GeBrI, 2D form, 180°-twisted bilayer, I-on-Br stacking by LDA => interlayer binding energy of the bilayer 0.075 J/m^2
BiSbSTe2, 2D form, parallel-stacked bilayer, Te on top of Sb by PET-OMAD-S+D3(BJ) (machine-learned potential) => interlayer binding energy of the bilayer 0.629 J/m^2
Sc2SeTe2, 2D form, parallel bilayer, Te-on-Te stacking by PBE+D3(BJ) => interlayer binding energy of the bilayer 0.400 J/m^2
CdI2, sheet, two layers, turned 180°, I over I by PBE+D3(BJ) => interlayer binding energy of the bilayer 0.136 J/m^2